Simulation summary

DFT (r2SCAN) predicts that melilite-type Sm2Be2GeO7 has a strongest infrared line of 906 cm-1, a strongest infrared line's intensity of 1312 km/mol, a total infrared intensity of 9022 km/mol and a highest polar longitudinal frequency of 1014 cm-1.
r2SCAN+rVV10 and r2SCAN predicts that Ba2MgHfS5 in Cmc21 has a strongest infrared line of 220 cm-1, a strongest infrared line's intensity of 657 km/mol, a total infrared intensity of 4166 km/mol and a highest polar longitudinal frequency of 432 cm-1.
DFT (r2SCAN) gives Ag3PS4 in P-43n a strongest infrared line of 496 cm-1, a strongest infrared line's intensity of 1791 km/mol, a total infrared intensity of 2321 km/mol and a highest polar longitudinal frequency of 524 cm-1.
DFT (r2SCAN) gives Sr3MoN4 in C2/c a strongest infrared line of 707 cm-1, a strongest infrared line's intensity of 1207 km/mol, a total infrared intensity of 7386 km/mol and a highest polar longitudinal frequency of 871 cm-1.
DFT (r2SCAN) predicts that NdS2 in P21/c has a strongest infrared line of 208 cm-1, a strongest infrared line's intensity of 348 km/mol, a total infrared intensity of 1275 km/mol and a highest polar longitudinal frequency of 306 cm-1.
r2SCAN+rVV10 and r2SCAN gives ZrSnSe4 in Imm2 a strongest infrared line of 174 cm-1, a strongest infrared line's intensity of 577 km/mol, a total infrared intensity of 1339 km/mol and a highest polar longitudinal frequency of 298 cm-1.
PBEsol+U predicts that Ag3AuF12 in P-1 has a strongest infrared line of 484 cm-1, a strongest infrared line's intensity of 1023 km/mol, a total infrared intensity of 3335 km/mol and a highest polar longitudinal frequency of 639 cm-1.
r2SCAN and HSE06 gives Ba2Fe2OSe2F2 in I4/mmm a strongest infrared line of 337 cm-1, a strongest infrared line's intensity of 1632 km/mol, a total infrared intensity of 3972 km/mol and a highest polar longitudinal frequency of 423 cm-1.
r2SCAN+rVV10 and r2SCAN predicts that C10H24CdCl2N4S2 in P-1 has a strongest infrared line of 2107 cm-1, a strongest infrared line's intensity of 2419 km/mol, a total infrared intensity of 10849 km/mol and a highest polar longitudinal frequency of 3368 cm-1.
DFT (r2SCAN) gives Zn2SiO4 in Pbca a strongest infrared line of 903 cm-1, a strongest infrared line's intensity of 775 km/mol, a total infrared intensity of 4121 km/mol and a highest polar longitudinal frequency of 1005 cm-1.
DFT (r2SCAN) predicts that AgHgVO4 in C2 has a strongest infrared line of 796 cm-1, a strongest infrared line's intensity of 1529 km/mol, a total infrared intensity of 5588 km/mol and a highest polar longitudinal frequency of 889 cm-1.
PBEsol+U gives Ca2Nb3O8 in C2/m a strongest infrared line of 425 cm-1, a strongest infrared line's intensity of 2239 km/mol, a total infrared intensity of 11373 km/mol and a highest polar longitudinal frequency of 763 cm-1.
DFT (r2SCAN) gives Cu2GaBS4 in I-4 a strongest infrared line of 599 cm-1, a strongest infrared line's intensity of 1026 km/mol, a total infrared intensity of 2331 km/mol and a highest polar longitudinal frequency of 622 cm-1.
DFT (r2SCAN) gives Rb2SnO2 in P212121 a strongest infrared line of 492 cm-1, a strongest infrared line's intensity of 629 km/mol, a total infrared intensity of 2122 km/mol and a highest polar longitudinal frequency of 624 cm-1.
r2SCAN+U and HSE06 predicts that Ca3Mo2O7 in Cc has a strongest infrared line of 515 cm-1, a strongest infrared line's intensity of 2063 km/mol, a total infrared intensity of 13714 km/mol and a highest polar longitudinal frequency of 742 cm-1.
DFT (r2SCAN) predicts that La2Si2O7 in P21/c has a strongest infrared line of 896 cm-1, a strongest infrared line's intensity of 2192 km/mol, a total infrared intensity of 9886 km/mol and a highest polar longitudinal frequency of 1082 cm-1.
r2SCAN+rVV10 and r2SCAN predicts that HgIn2Se4 in I-4 has a strongest infrared line of 195 cm-1, a strongest infrared line's intensity of 467 km/mol, a total infrared intensity of 1253 km/mol and a highest polar longitudinal frequency of 231 cm-1.
DFT (r2SCAN) gives Y3CuGeS7 in P63 a strongest infrared line of 247 cm-1, a strongest infrared line's intensity of 2156 km/mol, a total infrared intensity of 5092 km/mol and a highest polar longitudinal frequency of 436 cm-1.
r2SCAN+rVV10 and r2SCAN gives AuTeI in P21/c a strongest infrared line of 129 cm-1, a strongest infrared line's intensity of 73.2 km/mol, a total infrared intensity of 145 km/mol and a highest polar longitudinal frequency of 184 cm-1.
DFT (r2SCAN) predicts that Cs3PO4 in Pnma has a strongest infrared line of 986 cm-1, a strongest infrared line's intensity of 876 km/mol, a total infrared intensity of 3663 km/mol and a highest polar longitudinal frequency of 1034 cm-1.
DFT (r2SCAN) gives BaZrGe3O9 in P-6c2 a strongest infrared line of 740 cm-1, a strongest infrared line's intensity of 2912 km/mol, a total infrared intensity of 10762 km/mol and a highest polar longitudinal frequency of 915 cm-1.
r2SCAN+rVV10 and r2SCAN predicts that lecontite (NH4NaSO4·2H2O) has a strongest infrared line of 3428 cm-1, a strongest infrared line's intensity of 1659 km/mol, a total infrared intensity of 13706 km/mol and a highest polar longitudinal frequency of 3597 cm-1.
DFT (r2SCAN) predicts that Ag5InF8 in C2/m has a strongest infrared line of 201 cm-1, a strongest infrared line's intensity of 378 km/mol, a total infrared intensity of 2386 km/mol and a highest polar longitudinal frequency of 458 cm-1.
DFT (r2SCAN) predicts that TbB3O6 in C2/c has a strongest infrared line of 1430 cm-1, a strongest infrared line's intensity of 2324 km/mol, a total infrared intensity of 9835 km/mol and a highest polar longitudinal frequency of 1583 cm-1.